Within DFT-PBEsol, HgMgAg2As2S6 (space group P1) is found to have a conventional cell volume of 250.8 Å³, a number of formula units Z of 1 and a volume per atom of 20.90 Å³.
Within PET-MAD-S 1.6 (machine-learned potential), RbO3Br (space group R3m) is found to have a unit-cell volume (hexagonal axes, Z = 3) of 270.9 Å³.
Within optB86b-vdW, monoclinic Cu2GeS3 (space group Cc) is found to have a volume of the unit cell of 444.0 Å³ and a number of atoms in the cell of 24.
Within DFT-PBEsol, ScLaSrO4 (space group I4mm) is found to have a cell volume V (14 atoms) of 201.2 Å³.
Ba2KO (space group Cmme) was studied in r2SCAN+rVV10, where its unit cell volume equals 874.2 Å³ and its number of atoms in the cell equals 16.
SnMn3 (space group Pm-3n) was studied in DFT-r2SCAN (remark: not the ground state), where its volume of the unit cell (8 atoms) equals 134.8 Å³ and its volume per atom equals 16.85 Å³.
Within r2SCAN+rVV10, Zr2Pb3O7 (space group I4/mmm) is found to have a unit cell volume of 360.1 Å³ and a number of atoms in the cell of 24.
CrCu2K2Te4 (space group C2/m) was studied in PET-OMat-S (machine-learned potential), where its unit-cell volume equals 495.6 Å³ and its number of atoms in the cell equals 18.